{"formula": "iron diselenide (FeSe2)", "sg": "Cmce", "xc": "DFT-r2SCAN", "cell volume [Å³]": 691.9, "number of formula units Z": 8}
{"formula": "Sn4S7Se", "sg": "Pm", "xc": "PBE+D3(BJ)", "unit cell volume (12 atoms) [Å³]": 276.0}
{"formula": "BaLaHf2O5", "sg": "P4/mmm", "xc": "DFT-PBEsol", "unit cell volume (9 atoms) [Å³]": 132.8}
{"formula": "orthorhombic lanthanum gallate", "sg": "Pnma", "xc": "HSE06+D3", "cell volume (20 atoms) [Å³]": 229.4}